Simulation summary

1. monoclinic Ag2NpRb2S4 in C2/m, 237Np Mössbauer spectrum: r²SCAN+rVV10 Np isomer shift relative to NpAl2 1 mm/s